{"formula": "tetragonal Mg4La3(1 0 1) slab", "sg": "I4/mmm", "case": "10.3 Å film", "xc": "PBEsol", "work function [eV]": 3.29}
{"formula": "tetragonal CaPd2Si2(1 0 1) slab", "sg": "I4/mmm", "case": "top layer half a plane of Ca, then Pd", "xc": "r2SCAN", "work function [eV]": 2.89}
{"formula": "monoclinic Li5Mg2Ag5(2 0 1) slab", "sg": "C2/m", "xc": "r2SCAN", "work function [eV]": 3.12}
{"formula": "Zr2Pd3Cd", "sg": "P4/mmm", "case": "(110) surface", "xc": "r2SCAN", "work function [eV]": 3.92}